DFT results

formula	symmetry	method	remark	result
C16H8F8I4S2	No. 2	r²SCAN+rVV10	-	formation energy -0.36 eV/atom
Sc5Ni4Ag	P4/mmm	r²SCAN	-	unscreened plasma energy of free electrons 5.72 eV; least unscreened plasma energy over polarisations 5.46 eV; lowest plasmon 12.58 eV; plasmonic quality −ε1/ε2 at 633 nm 0.13; sunlight absorbed by an opaque piece 41 %; daylight through a 10 nm film 49 %
RuO2(100)/hexagonal MoTe2(0001) interface	-	r²SCAN+rVV10 with HSE06 band edges	this method failed a lab check: a barrier's change between two metals on one substrate	electron barrier 0.982 eV; hole barrier 0.227 eV
Sm3CoGa2	No. 62	r²SCAN	4f moments left out	largest atomic moment 1.40 μB; magnetisation 0.00 T; size of the spin polarisation at Fermi level 0.00 %; lead of parallel spins over the best other order -17 meV per magnetic atom